Q: What does r2SCAN with HSE06 band edges give for a Zr substitutional on La in double perovskite La2MgGeO6 (in the growth that favours it most)?
A: The formation energy at the VBM for charge state +1 is -1.34 eV, the formation energy at the VBM for charge state 0 is 3.61 eV, the formation energy at the VBM for charge state -1 is 8.95 eV, the formation energy at the VBM for charge state -2 is 14.51 eV and the formation energy at the VBM for charge state -3 is 20.15 eV.

Q: What does r2SCAN with HSE06 band edges give for a native O interstitial in AgCu3O2 (space group No. 166) (in the growth that favours it most)?
A: The formation energy at the VBM for charge state -2 is 4.75 eV.

Q: What does r2SCAN with HSE06 band edges give for an O substitutional on P in filled skutterudite CeFe4P12 (space group No. 204) (in the growth that favours it most)?
A: The formation energy at the VBM for charge state +1 is 2.54 eV.

Task: estimate the r2SCAN with HSE06 band edges result for a N substitutional on C in B2CS (space group No. 122) (in the growth that favours it most).
Answer: formation energy at the VBM for charge state +1 0.71 eV, formation energy at the VBM for charge state 0 2.86 eV and formation energy at the VBM for charge state -1 5.74 eV

Q: What does r2SCAN with HSE06 band edges give for a vacancy on the O sublattice in Li2ScIO6 (space group No. 146) (site 9b at 0.05 0.68 0.29, in equilibrium with the phases into which the crystal would decompose) (remark: further charges may be stable)?
A: The formation energy at the VBM for charge state +2 is -1.65 eV, the formation energy at the VBM for charge state +1 is 0.31 eV and the formation energy at the VBM for charge state 0 is 2.46 eV.

Task: estimate the r2SCAN+rVV10 with HSE06 band edges result for a Li substitutional on Ge in orthorhombic germanium(II) selenide (in the growth that favours it most).
Answer: formation energy at the VBM for charge state 0 0.90 eV and formation energy at the VBM for charge state -1 0.95 eV

Task: estimate the r2SCAN+rVV10 with HSE06 band edges result for a vacancy on the Se sublattice in AgCu2NbSe4 (space group No. 111) (in the growth that favours it most) (remark: further charges may be stable).
Answer: formation energy at the VBM for charge state +1 2.88 eV, formation energy at the VBM for charge state 0 3.19 eV, formation energy at the VBM for charge state -1 4.95 eV and formation energy at the VBM for charge state -2 7.36 eV

Q: What does r2SCAN+rVV10 with HSE06 band edges give for a native I interstitial in hafnium iodide (space group No. 15) (in the growth that favours it most)?
A: The formation energy at the VBM for charge state +3 is 1.68 eV, the formation energy at the VBM for charge state +1 is 1.33 eV, the formation energy at the VBM for charge state 0 is 2.96 eV and the formation energy at the VBM for charge state -1 is 4.32 eV.

Q: What does r2SCAN+rVV10 with HSE06 band edges give for a Dy substitutional on Cd in cadmium monosulfide (space group No. 186) (site 2b at 1/3 2/3 0.17, in the growth that favours it most)?
A: The formation energy at the VBM for charge state +1 is -0.79 eV and the formation energy at the VBM for charge state 0 is 1.35 eV.

Q: What does r2SCAN with HSE06 band edges give for a native Li interstitial in LiCl·H2O (space group No. 63) (in the growth that favours it most) (remark: further charges may be stable)?
A: The formation energy at the VBM for charge state +1 is -2.34 eV.

Q: What does r2SCAN with HSE06 band edges give for a vanadium substitutional on Ga in Y3GaS6 (space group No. 36) (in the growth that favours it most)?
A: The formation energy at the VBM for charge state +2 is -0.99 eV, the formation energy at the VBM for charge state +1 is -0.26 eV, the formation energy at the VBM for charge state 0 is 0.83 eV, the formation energy at the VBM for charge state -1 is 3.18 eV, the formation energy at the VBM for charge state -2 is 6.36 eV and the formation energy at the VBM for charge state -3 is 9.81 eV.

Task: estimate the r2SCAN with HSE06 band edges result for a Sn substitutional on Bi in alpha-bismuth sesquioxide (site 4e at 0.02 0.18 0.36, in the growth that favours it most).
Answer: formation energy at the VBM for charge state 0 1.75 eV and formation energy at the VBM for charge state -1 3.43 eV

Task: estimate the r2SCAN with HSE06 band edges result for N on Al's site in GaAlN2 (space group Pmc21) (in the growth that favours it most).
Answer: formation energy at the VBM for charge state +2 5.78 eV, formation energy at the VBM for charge state +1 6.82 eV, formation energy at the VBM for charge state 0 9.13 eV, formation energy at the VBM for charge state -1 11.61 eV and formation energy at the VBM for charge state -2 15.41 eV

Task: estimate the r2SCAN with HSE06 band edges result for interstitial H in PtSi3As2 (space group P1) (in the growth that favours it most).
Answer: formation energy at the VBM for charge state +1 0.78 eV, formation energy at the VBM for charge state 0 1.53 eV and formation energy at the VBM for charge state -1 2.31 eV

Task: estimate the r2SCAN+rVV10 with HSE06 band edges result for a Sn-on-Ba antisite defect in Ba13Sn8Si6As22 (space group No. 121) (site 16j at 0.13 0.37 0.58, in the growth that favours it most) (remark: further charges may be stable).
Answer: formation energy at the VBM for charge state 0 0.62 eV

Q: What does r2SCAN+rVV10 with HSE06 band edges give for a vacancy on the Hg sublattice in MgHgSe2 (space group No. 115) (in the growth that favours it most) (remark: further charges may be stable)?
A: The formation energy at the VBM for charge state +2 is 1.28 eV, the formation energy at the VBM for charge state 0 is 2.05 eV, the formation energy at the VBM for charge state -1 is 2.58 eV and the formation energy at the VBM for charge state -2 is 3.47 eV.

Task: estimate the r2SCAN with HSE06 band edges result for a vacancy on the Sr sublattice in rock-salt strontium monoxide (in the growth that favours it most).
Answer: formation energy at the VBM for charge state +1 3.95 eV, formation energy at the VBM for charge state -1 4.24 eV and formation energy at the VBM for charge state -2 5.59 eV

Task: estimate the r2SCAN+rVV10 with HSE06 band edges result for a vacancy on the H sublattice in PbC12N4H10Br2 (space group No. 2) (site 2i at 0.16 0.52 0.84, in equilibrium with the phases into which the crystal would decompose).
Answer: formation energy at the VBM for charge state +1 0.29 eV

Task: estimate the r2SCAN with HSE06 band edges result for a N substitutional on O in AgNb(PO4)2 (space group No. 12) (site 8j at 0.08 0.26 0.67, in the growth that favours it most) (remark: further charges may be stable).
Answer: formation energy at the VBM for charge state 0 3.59 eV and formation energy at the VBM for charge state -1 4.75 eV

Task: estimate the r2SCAN with HSE06 band edges result for an Al substitutional on Si in 4H-carborundum (site 2b at 1/3 2/3 0.25, in the growth that favours it most) (remark: further charges may be stable).
Answer: formation energy at the VBM for charge state 0 1.89 eV and formation energy at the VBM for charge state -1 2.13 eV

Task: estimate the r2SCAN+rVV10 with HSE06 band edges result for a native P interstitial in Sr3ScP3 (space group No. 14) (in the growth that favours it most) (remark: further charges may be stable).
Answer: formation energy at the VBM for charge state +5 0.71 eV, formation energy at the VBM for charge state +4 0.36 eV, formation energy at the VBM for charge state +3 0.42 eV, formation energy at the VBM for charge state +2 0.84 eV, formation energy at the VBM for charge state +1 1.23 eV and formation energy at the VBM for charge state -1 3.03 eV

Q: What does r2SCAN with HSE06 band edges give for a vacancy on the La sublattice in La(CN2)Cl (space group No. 11) (in equilibrium with the phases into which the crystal would decompose)?
A: The formation energy at the VBM for charge state +1 is 8.45 eV, the formation energy at the VBM for charge state 0 is 9.71 eV, the formation energy at the VBM for charge state -1 is 9.74 eV, the formation energy at the VBM for charge state -2 is 10.69 eV and the formation energy at the VBM for charge state -3 is 12.45 eV.

Q: What does r2SCAN with HSE06 band edges give for a Li substitutional on Ca in Ca4NiO6 (space group No. 167) (site 6a at 0 0 0.25, in equilibrium with the phases into which the crystal would decompose)?
A: The formation energy at the VBM for charge state +1 is 0.49 eV, the formation energy at the VBM for charge state 0 is 1.21 eV and the formation energy at the VBM for charge state -1 is 1.98 eV.

Q: What does r2SCAN with HSE06 band edges give for a vacancy on the Sr sublattice in SrCa5S6 (space group No. 12) (in the growth that favours it most)?
A: The formation energy at the VBM for charge state -2 is 4.46 eV.

Q: What does r2SCAN with HSE06 band edges give for a vacancy on the Ba sublattice in Ba3CaSi2 (space group No. 72) (site 4a at 0 0 0.25, in the growth that favours it most) (remark: further charges may be stable)?
A: The formation energy at the VBM for charge state +2 is 1.99 eV, the formation energy at the VBM for charge state -1 is 1.72 eV and the formation energy at the VBM for charge state -2 is 1.81 eV.

Q: What does r2SCAN+rVV10 with HSE06 band edges give for a vacancy on the S sublattice in InSbS (space group No. 12) (in the growth that favours it most)?
A: The formation energy at the VBM for charge state +2 is 1.69 eV, the formation energy at the VBM for charge state 0 is 1.55 eV, the formation energy at the VBM for charge state -1 is 2.68 eV and the formation energy at the VBM for charge state -2 is 3.83 eV.

Task: estimate the r2SCAN with HSE06 band edges result for interstitial H in KY3F10 (space group No. 225) (in the growth that favours it most).
Answer: formation energy at the VBM for charge state +1 -3.85 eV, formation energy at the VBM for charge state 0 2.94 eV and formation energy at the VBM for charge state -1 7.82 eV

Task: estimate the r2SCAN with HSE06 band edges result for an Al substitutional on Ge in yavapaiite-type BaGe(PO4)2 (in the growth that favours it most) (remark: further charges may be stable).
Answer: formation energy at the VBM for charge state -1 2.45 eV

Task: estimate the r2SCAN with HSE06 band edges result for a vacancy on the Ga sublattice in ZnGa3ON3 (space group No. 1) (site 1a at 0.5 0.0 0.51, in equilibrium with the phases into which the crystal would decompose) (remark: further charges may be stable).
Answer: formation energy at the VBM for charge state -3 12.25 eV

Task: estimate the r2SCAN+rVV10 with HSE06 band edges result for Li on Mg's site in BaMg2Bi2 (space group P-3m1) (in the growth that favours it most).
Answer: formation energy at the VBM for charge state 0 0.70 eV and formation energy at the VBM for charge state -1 0.72 eV

Task: estimate the r2SCAN+rVV10 with HSE06 band edges result for an Y substitutional on Cd in cadmium(II) selenide (space group No. 186) (site 2a at 0 0 0, in the growth that favours it most).
Answer: formation energy at the VBM for charge state +1 -0.50 eV and formation energy at the VBM for charge state 0 1.04 eV

Task: estimate the r2SCAN with HSE06 band edges result for Ir vacancy in MgTa2Ir3Sb3 (space group Cc) (site 4a at 0.36 0.41 0.11, in the growth that favours it most).
Answer: formation energy at the VBM for charge state +1 0.82 eV, formation energy at the VBM for charge state 0 2.13 eV, formation energy at the VBM for charge state -1 3.74 eV and formation energy at the VBM for charge state -2 5.79 eV